With DFT-r2SCAN, we obtain for Mg2ZnO3 (Immm) a unit-cell volume of 113.2 Å³ and a number of formula units Z of 2. Calculations on TaCo2Ag (Fm-3m) with DFT-PBE yield a unit-cell volume (16 atoms) of 219.5 Å³ and a volume per atom of 13.72 Å³. Calculations on CuMgScS3 (R3m) with r²SCAN+rVV10 yield a unit-cell volume (hexagonal axes, Z = 3) of 324.2 Å³ and a volume per atom of 18.01 Å³. With DFT-r2SCAN, we obtain for Y3PdZn2Al3 (P-62m) a unit cell volume (Z = 1) of 180.5 Å³. Calculations on YCuAl5 (P4/mmm) with DFT-r2SCAN yield a conventional cell volume (7 atoms) of 124.0 Å³ and a volume per atom of 17.72 Å³. With r²SCAN+D4, we obtain for SiHClF6 (P1) a unit cell volume of 148.1 Å³, a number of atoms in the cell of 9 and a volume per atom of 16.46 Å³. With DFT-r2SCAN, we obtain for Ta2NbB4 (Immm) a cell volume of 145.0 Å³ and a number of atoms in the cell of 14. Calculations on Lu4HfTi3O14 (R-3m) with r²SCAN+U yield a unit cell volume (hexagonal axes) of 772.9 Å³ and a number of formula units Z of 3.